## ScAgTe₂ (space group P-42₁m)
GW (G₀W₀@r2SCAN) results
computed direct gap E_g,dir: 1.309 eV

## LaAu2(SO4)4 (space group C2/m)
DFT (r2SCAN) results
phonon cut-off frequency ν_max: 1311 cm^-1
highest Γ-point LO phonon wavenumber: 1273 cm^-1
average phonon frequency: 490 cm^-1
Debye characteristic temperature from the first moment of the phonon spectrum: 940 K
largest phonon band gap: 192 cm^-1
vibrational zero-point energy: 91.2 meV/atom

## (O₂)SnF₅ (space group C2)
r2SCAN+rVV10 results
electron occupation of the 5s subshell per tin atom: 0.5
VBM-referenced center of mass of the occupied Sn 5s partial DOS: -5.64 eV
electron occupation of the 5p subshell per tin atom: 0.6
VBM-referenced center of mass of the occupied Sn 5p partial DOS: -3.26 eV
electron occupation of the 2p subshell per oxygen atom: 3.4
VBM-referenced center of mass of the occupied O 2p partial DOS: -6.65 eV

## K3Tb(PO4)2 (space group P21/m)
DFT (r2SCAN) results
K/G: 1.80
speed of longitudinal sound waves: 5.17 km/s
transverse sound velocity: 2.92 km/s
average sound speed v_avg: 3.25 km/s
Debye temp.: 402 K
theoretical minimum κ_L: 1.1 W/m-K

## diamond-cubic germanium, point defect Co_{Ge}
r2SCAN with HSE06 band edges results
remark: further charges may be stable
full width at half maximum of the emission band at room temperature for electron capture at charge 0: 0.21 eV

## Y5InSe4 (space group I4/m)
r2SCAN+rVV10 results
V_zz(In): 3.24 ×10²¹ V/m²
In quadrupolar asymmetry parameter η_Q: 0.00
magnitude of the In quadrupole coupling constant: 60.5 MHz
highest nuclear quadrupole resonance frequency of indium: 10.1 MHz
V_zz(Se): -1.73 ×10²¹ V/m²
Se quadrupolar asymmetry parameter η_Q: 0.74

## Na2PdC2 (space group P-3m1), -3.6% uniaxial strain along [0001]
DFT-PBEsol results
lowest ω_opt(Γ) (< 0 if imaginary): 84.97 cm^-1

## C₄H₄Cl₂ (space group P-1)
evGW0@r2SCAN results
computed direct gap E_g,dir: 5.913 eV

## Lu₂O₂(O₂) (space group C2/m)
DFT (r2SCAN) results
ε_inf: 3.97
ε_0 − ε_∞: 6.63
RI: 1.99
birefringence magnitude: 0.162
optical reflectivity at photon energies below E_g: 0.110
electronic polarizability volume: 8.63 Å³ per formula unit

## HfNiCuZn (space group F-43m)
DFT (r2SCAN) results
electron occupation of the 5d subshell per hafnium atom: 3.6
centre of gravity of the occupied Hf 5d states with respect to the Fermi energy: -2.64 eV
electron occupation of the 3d subshell per nickel atom: 8.9
centre of gravity of the occupied Ni 3d states with respect to the Fermi energy: -1.97 eV
electron occupation of the 3d subshell per copper atom: 9.7
centre of gravity of the occupied Cu 3d states with respect to the Fermi energy: -3.67 eV

## Heusler Pd₂MnAl (space group Fm-3m)
DFT (r2SCAN) results
remark: metallic, and in good metals electrons carry most of the heat
K/G: 3.86
speed of longitudinal sound waves: 4.97 km/s
transverse sound velocity: 2.18 km/s
average sound speed v_avg: 2.46 km/s
Debye temp.: 301 K
theoretical minimum κ_L: 0.87 W/m-K

## cubic Laves phase NbCo₂, point defect Rh_{Co}, 1 of 16 replaced
DFT (LDA) results
DOS within ~0.4 eV of E_F: 1.536 states/eV per atom

## Nb₃Mo₂VC₂N₄ (space group Cm)
MACE-MPA-0 (machine-learned potential) results
compression modulus: 347 GPa

## trigonal AgC2N3 (space group P3121), +1% uniaxial strain along [1-100]
LC-ωPBE+SOC results
computed direct gap E_g,dir: 9.695 eV

## Hf₆MnIr₅ (space group Immm)
DFT (r2SCAN) results
450 nm reflectance: 43 %
550 nm reflectance: 45 %
633 nm reflectance: 51 %
650 nm reflectance: 52 %

## Ca₂Zn₃S₄Te (space group R3m)
DFT-PBEsol results
remark: doubtful: the gap is so narrow that the bands may be inverted
hole eff. mass (directional harmonic avg.): 0.571 m₀

## SrCa2Rh6P6 (space group Immm)
DFT (r2SCAN) results
mean imaginary part of the interband dielectric function from 800 to 2500 nm: 32

## LaBr₂Cl (space group P2₁/m)
r2SCAN+rVV10 results
energy above the convex hull: 0.0 meV/atom
E_coh: 4.62 eV per atom
crystal density: 4.75 g/cm3

## Nb11WSi11B (space group Amm2)
DFT (r2SCAN) results
crystal density: 7.08 g/cm3
energy above the convex hull of competing phases: 103 meV/atom
E_coh: 6.21 eV per atom
electronic density of states at the Fermi level N(E_F): 0.49 per eV per atom

## Mn₂Nb₂O₇(021) surface (space group C2/m), outermost layer O, subsurface O
r2SCAN+U results
E_SS − E_V (filled surface states): 0.59 eV
average surface stress (f_xx + f_yy)/2 (positive in tension): -0.3 N/m

## NaAgCdSnS₄ (space group I-4), in the NaAgZnSnS₄ lattice
DD-r2SCANH+SOC results
computed direct gap E_g,dir: 2.670 eV

## CaCuGe2O6 (space group P21/c)
hybrid DFT (HSE06) results
ε_inf: 3.46
RI: 1.86
birefringence magnitude: 0.054
optical reflectivity at photon energies below E_g: 0.090
electronic polarizability volume: 12.6 Å³ per formula unit

## BaSr₂Sb₂ (space group P-3m1), at 300 kelvin
r2SCAN+rVV10 results
κ_L: 1.8 W/m-K
lattice thermal conductivity without isotope scattering: 1.8 W/m-K
lattice thermal conductivity at a grain size of 100 nm: 1.4 W/m-K
thermal diffusivity of the lattice: 1.9 mm²/s
volumetric heat capacity at constant volume: 0.97 MJ/(m³ K)
heat-capacity-weighted anharmonic linewidth (% of frequency): 2.2

## dicesium lithium hexacyanochromate(III) (space group Fm-3m)
DFT (r2SCAN) results
average Cs Bader charge: 0.93 e
average Li Bader charge: 0.92 e
average Cr Bader charge: 1.65 e
average C Bader charge: 0.70 e
average N Bader charge: -1.44 e

## tin(II) phosphate (space group C2/c)
DFT (r2SCAN) results
energy offset between the first and second valence bands: 0.00 eV

## In0.5625Al0.4375As0.3125Sb0.6875/In0.25Al0.75As0.125Sb0.875 on GaSb(001)
HSE06+SOC results
valence band offset of the first layer with respect to the second layer: 0.080 eV
computed energy gap of the first layer: 0.783 eV
computed energy gap of the second layer: 1.375 eV

## K₃CeAs₂S₈ (space group P2₁/c)
DFT-PBEsol results
crystal density: 2.876 g/cm3
average nearest-neighbor distance ⟨d_NN⟩: 2.450 Å
unit-cell edge length a: 9.405 Å
lattice parameter b: 16.76 Å
c-axis lattice parameter: 9.748 Å
lattice angle β of the conventional cell: 93.92 degrees

## A-type Pr2O3 (space group P-3m1)
SCAN results
remark: 4f levels left out
computed lowest direct bandgap: 4.47 eV

## BaMnSi₂S₆ (space group C2/c)
DFT (r2SCAN) results
average on-site IFC (Ba): 77 N/m
average on-site IFC (Mn): 60 N/m
average on-site IFC (Si): 282 N/m
average on-site IFC (S): 142 N/m

## CoAs contact on GaN(000-1)
DFT (r2SCAN) results
interfacial energy γ: 1.54 J/m²

## zinc molybdate (space group C2/m)
DFT (r2SCAN) results
frequency of the strongest IR mode: 699 cm^-1
intensity of the strongest infrared line: 974 km/mol
infrared intensity sum: 4124 km/mol
highest polar LO phonon frequency: 1012 cm^-1

## Sc₄AuInC₂ (space group P-6m2)
DFT (r2SCAN) results
magnetization: 0.052 T
spin polarization P at the Fermi energy: 44 %